{"formula": "hexagonal ZnGaZr6", "sg": "P-6m2, no. 187", "xc": "DFT-r2SCAN", "unit cell volume [Å³]": 164.9, "number of formula units Z": 1, "volume per atom [Å³]": 20.62}
{"formula": "Pd3Bi2S2", "sg": "I213", "xc": "r2SCAN+rVV10", "unit cell volume [Å³]": 578.5, "number of formula units Z": 4}
{"formula": "Sn3Mg2Se2Te3", "sg": "Immm", "xc": "DFT-HSE06", "unit cell volume [Å³]": 557.5, "number of atoms in the cell": 20}
{"formula": "triclinic Cu5Pt4Co", "sg": "P-1, no. 2", "xc": "DFT-r2SCAN", "unit cell volume (Z = 1) [Å³]": 131.5, "volume per atom [Å³]": 13.15}
{"formula": "monoclinic GaAlLi2Se4", "sg": "Pc, no. 7", "xc": "PET-OMat-S (machine-learned potential)", "unit cell volume [Å³]": 381.9, "number of formula units Z": 2}
{"formula": "rhombohedral AlInO3", "sg": "R3c, no. 161", "xc": "DFT-PBEsol", "unit cell volume (hexagonal axes) [Å³]": 306.4, "number of formula units Z": 6, "volume per atom [Å³]": 10.21}
{"formula": "trigonal SnHf2S6", "sg": "P-3m1, no. 164", "xc": "DFT (LDA)", "unit cell volume (9 atoms) [Å³]": 190.2}
{"formula": "tetragonal Be4Na4AsP3", "sg": "I4mm, no. 107", "xc": "DFT-PBEsol", "unit cell volume [Å³]": 382.2, "number of formula units Z": 2}
{"formula": "tetragonal CdAu4Ca5", "sg": "P4/mmm, no. 123", "xc": "DFT-r2SCAN", "unit cell volume (10 atoms) [Å³]": 243.3}
{"formula": "CdAs2", "sg": "P43212", "xc": "DFT-r2SCAN", "unit cell volume [Å³]": 658.9, "number of formula units Z": 8}
{"formula": "TiW4Ru5", "sg": "P4/mmm", "xc": "DFT-PBEsol", "unit cell volume [Å³]": 144.8, "number of atoms in the cell": 10}
{"formula": "MnFe2Pt2Pd5", "sg": "P4mm", "xc": "DFT-PBEsol", "unit cell volume (10 atoms) [Å³]": 140.3}
{"formula": "Cu2Sb-type MnGeAl", "xc": "MACE-MPA-0 (machine-learned potential)", "unit cell volume [Å³]": 88.12, "number of atoms in the cell": 6}
{"formula": "triclinic C6H5NO2", "sg": "P-1, no. 2", "xc": "r2SCAN+D3(BJ)", "unit cell volume [Å³]": 258.4, "number of atoms in the cell": 28, "volume per atom [Å³]": 9.230}
{"formula": "monoclinic Sb6STe8", "sg": "Cm, no. 8", "xc": "PET-OMAD-S+D3(BJ) (machine-learned potential)", "unit cell volume (30 atoms) [Å³]": 866.7}
{"formula": "tetragonal Zn2CuNi9", "sg": "P4/mmm, no. 123", "xc": "DFT-r2SCAN", "unit cell volume (Z = 1) [Å³]": 130.8}
{"formula": "tetragonal NbHf11Sc4N16", "sg": "P4/mmm, no. 123", "xc": "DFT (LDA)", "unit cell volume [Å³]": 351.7, "number of formula units Z": 1, "volume per atom [Å³]": 10.99}
{"formula": "rhombohedral ordered Hg0.5Mg0.5S", "sg": "R3m, no. 160", "xc": "DFT-PBEsol", "unit cell volume (hexagonal axes, 12 atoms) [Å³]": 287.5}
{"formula": "KCu4P2", "sg": "R-3m", "xc": "DFT-r2SCAN", "unit cell volume (hexagonal axes, Z = 3) [Å³]": 346.7}
{"formula": "cubic RuZrSr2O6", "sg": "Fm-3m, no. 225", "xc": "LDA+U", "unit cell volume [Å³]": 504.3, "number of formula units Z": 4}
{"formula": "tetragonal Cu5ScS", "sg": "P4/mmm, no. 123", "xc": "SevenNet-l3i5 (machine-learned potential)", "unit cell volume (Z = 1) [Å³]": 100.9}
{"formula": "Sr2CoAuP", "sg": "P4/mmm", "xc": "r2SCAN-L", "unit cell volume [Å³]": 137.0, "number of formula units Z": 1}
{"formula": "triclinic C16H24Cu3N2O22", "sg": "P-1, no. 2", "xc": "r2SCAN+rVV10", "unit cell volume [Å³]": 600.3, "number of formula units Z": 1}
{"formula": "monoclinic MoBiS", "sg": "C2/m, no. 12", "xc": "r2SCAN+rVV10", "unit cell volume [Å³]": 263.0, "number of atoms in the cell": 12, "volume per atom [Å³]": 21.92}